DFT results

Compound & Space group & Functional & Remark & Transverse speed of sound in a polycrystal [km/s] & Elastic Debye temperature [K] \\
\hline
Y$_{2}$AlSi & Amm2 & DFT-PBEsol & - & 3.583 & 416.6 \\
Sr$_{4}$Te$_{3}$Se$_{5}$ & P1 & DFT-PBEsol & - & 1.671 & 178.2 \\
Sc$_{4}$Ni$_{6}$SiGe & P-3m1 & PET-OMat-S (machine-learned potential) & - & 3.376 & 463.8 \\
Sc$_{6}$Co$_{3}$In$_{2}$Ga & Cmmm & DFT-r2SCAN & doubtful & 3.099 & 386.9 \\
LaSc$_{4}$ & I4/mmm & DFT-r2SCAN & - & 1.936 & 215.3 \\
B$_{4}$P$_{2}$AsSb & P-4m2 & DFT-PBEsol & - & 5.212 & 717.3 \\
Na$_{4}$Ag$_{2}$I$_{5}$Cl & C2/m & DFT-PBEsol & - & 1.354 & 146.1 \\
Ba$_{6}$BiSb$_{2}$Br$_{3}$ & C2/m & DFT-PBEsol & - & 1.578 & 151.7 \\
Zr3GeP & P-1 & PET-OMAD-S (machine-learned potential) & - & 2.586 & 320.1 \\
Ti2VTa3Ge3 & Amm2 & MACE-MPA-0 (machine-learned potential) & - & 2.985 & 394.6 \\